Meep, on r2SCAN run on ZrCr6Si6 (space group P6/mmm, #191) finished: wire-grid PER at 248 nm = 37.8 dB, wire-grid polarizer transmittance at 248 nm = 43 %
Meep, on r2SCAN run on ScZrBi (space group I4/mmm) finished: wire-grid PER at 248 nm = 32.1 dB, wire-grid polarizer transmittance at 248 nm = 47 %
Meep, on r2SCAN run on SrAg2Si2 (space group I4/mmm, #139) finished: wire-grid PER at 248 nm = 23.2 dB, wire-grid polarizer transmittance at 248 nm = 46 %